Calculated properties

magnesiochromite (MgCr₂O₄) by MACE-MPA-0 (machine-learned potential) (remark: not the ground state) → cell volume (Z = 8) 607.8 Å³
Nb₃VO₁₀ [No. 1] by r2SCAN (remark: doubtful: the cells may differ in a second way, such as a distortion that only some of them made, so their differences needn't come from the stated change) → cell volume (14 atoms) 288.2 Å³
MoReS₄ [No. 6] by r2SCAN+rVV10 → cell volume 107.3 Å³, number of atoms in the cell 6, volume per atom 17.89 Å³
Al2TeSe [P63mc] by PET-OMAD-S+D3(BJ) (machine-learned potential) → cell volume 208.8 Å³, number of atoms in the cell 8
SrNi2BiSb [P21/m] by r2SCAN → cell volume 216.5 Å³, number of atoms in the cell 10
LaRhNiSnAs [No. 129] by r2SCAN → cell volume 193.4 Å³, number of formula units Z 2
HfZr2Tl6Ga3 [Fmmm] by HSE12s → cell volume 1042 Å³, number of formula units Z 4, volume per atom 21.72 Å³
RuNb₂O₆ [No. 136] by r2SCAN → cell volume 206.3 Å³, number of formula units Z 2
HfZrCl6 [P-31m] by r2SCAN+rVV10 → cell volume 207.2 Å³, number of formula units Z 1, volume per atom 25.90 Å³
Ga₃AlO₆ [No. 8] by SevenNet-0 (machine-learned potential) → cell volume (20 atoms) 211.2 Å³
In2MnCuF6 [Fm-3m] by r2SCAN (remark: doubtful) → cell volume (Z = 4) 569.6 Å³
Sc₂GeS [No. 166] by PET-MAD-S 1.6 (machine-learned potential) → cell volume (hexagonal axes, 12 atoms) 233.9 Å³, volume per atom 19.49 Å³
PdAu₂ [No. 12] by r2SCAN+rVV10 → cell volume 195.8 Å³, number of formula units Z 4
A-type Y₂O₃ by vdW-DF-cx → cell volume 67.03 Å³, number of formula units Z 1, volume per atom 13.41 Å³
Ag2CuAl4 [R3m] by PBEsol → cell volume (hexagonal axes, Z = 3) 324.4 Å³
Y₃CNS [No. 156] by HSEsol → cell volume (Z = 1) 102.4 Å³
half-Heusler LiAlGe by LDA → cell volume 206.7 Å³, number of formula units Z 4, volume per atom 17.22 Å³
Ir₂Pd₂SbAs [No. 99] by PBEsol → cell volume 99.65 Å³, number of formula units Z 1
rock-salt InSb [No. 225] by PBEsol → cell volume (Z = 4) 220.2 Å³
K₂Tl₂SeS₃ [No. 42] by PET-OMAD-S (machine-learned potential) → cell volume 840.7 Å³, number of formula units Z 4
RbSbS₃ [No. 4] by r2SCAN+rVV10 → cell volume 293.3 Å³, number of atoms in the cell 10, volume per atom 29.33 Å³
WNi₃ [No. 11] by r2SCAN → cell volume (16 atoms) 185.7 Å³
TiNbP [No. 62] by r2SCAN → cell volume 185.9 Å³, number of atoms in the cell 12
WTeO₆ [No. 123] by MACE-MPA-0 (machine-learned potential) → cell volume 113.0 Å³, number of atoms in the cell 8
Mn₂Ni₄InSn [No. 123] by r2SCAN → cell volume (Z = 1) 109.0 Å³
Al₁₆O₂₃ [No. 5] by r2SCAN+rVV10 → cell volume (78 atoms) 673.9 Å³
Co₂NiMoO₆ [No. 146] by PBEsol → cell volume (hexagonal axes) 284.2 Å³, number of atoms in the cell 30
Ba3TiRuO6 [R-3c] by PBEsol → cell volume (hexagonal axes) 953.7 Å³, number of formula units Z 6
Mn3Ge5Br16 [C2/m] by HSE06 → cell volume (Z = 2) 1579 Å³
Ni₃Au₆Sn₂Bi [No. 156] by SevenNet-l3i5 (machine-learned potential) → cell volume (12 atoms) 230.0 Å³
GeSi [No. 151] by r2SCAN → cell volume 138.6 Å³, number of formula units Z 3
Na3HF2 [P-3m1] by r2SCAN → cell volume 75.37 Å³, number of formula units Z 1, volume per atom 12.56 Å³